DFT results

DFT-r2SCAN predicts that Ti2NiPtGa2 (P-6m2) has a plasma frequency of 3.27 eV, a rms Fermi velocity of 3.61 ×10⁵ m/s, a resistivity times mean free path of 18.1 ×10⁻¹⁶ Ω m², a lowest plasma frequency of 3.13 eV, a highest plasma frequency of 3.54 eV and a resistivity times mean free path along best axis of 14.7 ×10⁻¹⁶ Ω m².

r2SCAN+rVV10 predicts that Ga2SnSb (I-42d, tetragonal) has a plasma frequency of 4.22 eV, a rms Fermi velocity of 6.13 ×10⁵ m/s, a resistivity times mean free path of 19.1 ×10⁻¹⁶ Ω m², a lowest plasma frequency of 4.08 eV, a highest plasma frequency of 4.50 eV and a resistivity times mean free path along best axis of 17.8 ×10⁻¹⁶ Ω m².

DFT-r2SCAN gives Zr6PdZn5 (Immm) a plasma frequency of 1.89 eV, a rms Fermi velocity of 2.10 ×10⁵ m/s, a resistivity times mean free path of 31.7 ×10⁻¹⁶ Ω m², a lowest plasma frequency of 1.42 eV, a highest plasma frequency of 2.24 eV and a resistivity times mean free path along best axis of 23.3 ×10⁻¹⁶ Ω m².

DFT-r2SCAN predicts that uranium trisilicide (USi3) (Pm-3m, cubic) has a plasma frequency of 5.41 eV, a rms Fermi velocity of 6.36 ×10⁵ m/s and a resistivity times mean free path of 11.8 ×10⁻¹⁶ Ω m².